DFT results

## monoclinic U2CeCs3S6 (space group C2/m)
HSE06 hybrid DFT results
theoretical direct band gap: 0.88 eV

## cubic Y2O3 (space group Ia-3), N on O's site next to interstitial H
HSE06 hybrid DFT results
metastable triple donor level (3+/2+) above E_v: 1.28 eV
metastable triple donor level (3+/2+) below E_c: 4.37 eV
metastable double donor level (2+/+) above E_v: 1.38 eV
metastable double donor level (2+/+) below E_c: 4.28 eV
metastable donor level (+/0) above E_v: 1.08 eV
metastable donor level (+/0) below E_c: 4.58 eV

## orthorhombic IrCoMnTa (space group Pmmm)
r2SCAN meta-GGA results
absorption cross section per unit volume of a small sphere in water from 400 to 700 nm: 8.7 μm²/μm³
absorption cross section per unit volume of a small sphere in water from 700 to 1350 nm: 4.8 μm²/μm³

## orthorhombic Ir3Co (space group Pmm2)
r2SCAN meta-GGA results
stiffness matrix element C44: 105 GPa
stiffness matrix element C55: 157 GPa
stiffness matrix element C66: 138 GPa

## NbZn3 on 4H-SiC(0001)
r2SCAN with HSE06 band edges results
remark: this method failed its lab check
electron barrier height: 1.17 eV
hole barrier height: 1.97 eV

## monoclinic ZrO2 (space group P21/c), Cl on O's site next to interstitial O
HSE06 hybrid DFT results
remark: Cl_O–O_i(0) has rearranged away from the named sites
metastable donor level (+/0) above E_v: 2.48 eV
metastable donor level (+/0) below E_c: 2.73 eV
metastable acceptor level (0/−) above E_v: 1.76 eV
metastable acceptor level (0/−) below E_c: 3.45 eV

## rhombohedral Hf7Zn2O16 (space group R-3)
DFT (PBEsol) results
hole effective mass (harmonic mean over directions): 4.608 mₑ

## orthorhombic Cu2PtSc6 (space group Immm)
r2SCAN meta-GGA results
N_3d(E_F) of Sc in states/(eV·Sc atom): 0.88
N_5d(E_F) of Pt in states/(eV·Pt atom): 0.12
N_3d(E_F) of Cu in states/(eV·Cu atom): 0.085

## tetragonal Hg2SiTe4 (space group I-4)
r2SCAN+rVV10 results
G: 17 GPa
Young's modulus of elasticity: 44 GPa

## orthorhombic Pb3SeTe2(010) slab (space group Pmmn), 12.7 Å thick layer
SG4 results
remark: doubtful: it includes the strain energy of another functional's geometry
E_surf: 0.17 J/m2

## cubic SnCuPdMg (space group F-43m)
r2SCAN meta-GGA results
remark: metallic, and in good metals electrons carry most of the heat
B/G: 3.27
compressional wave velocity: 4.40 km/s
transverse wave speed c_T: 2.05 km/s
average elastic wave velocity v_m: 2.31 km/s
θ_D: 271 K
κ_min: 0.74 W/m-K

## orthorhombic ordered TlI0.25Cl0.75 (space group Cmmm)
r2SCAN + spin-orbit coupling results
hole-band spin splitting: 0.00 meV
valence-band spin-splitting constant: 0.00 eV Å
conduction-band spin splitting Δ_c: 0.00 meV
conduction-band spin-splitting coefficient α: 0.00 eV Å